In2TiBr2I4 (C2/m, #12) by r2SCAN -> unit-cell volume (Z = 2) 653.5 Å³
CaLa2S4 (I-42d, #122) by r2SCAN -> unit-cell volume 660.1 Å³, number of formula units Z 4
Ca2AuCu (Fm-3m, #225) by r2SCAN -> unit-cell volume 364.2 Å³, number of atoms in the cell 16
TiSi3C4 (P3m1, #156) by PBEsol -> unit-cell volume 175.0 Å³, number of atoms in the cell 16
U2CoPtSn (Pmc21, #26) by PBEsol -> unit-cell volume (Z = 2) 191.4 Å³
Ce2Rh3Si5 (Ibam) by PBE -> unit-cell volume 678.4 Å³, number of atoms in the cell 40
CaCu4Mn3O12 (Im-3, #204) by r2SCAN -> unit-cell volume 386.4 Å³, number of atoms in the cell 40
K3SrCo4O8 (P-4, #81) by r²SCAN+U -> unit-cell volume 232.2 Å³, number of atoms in the cell 16